DFT results

Ca₇Bi₃O₂ [Cmmm, orthorhombic]
functional: vdW-DF-cx
unit cell volume (Z = 2): 579.8 Å³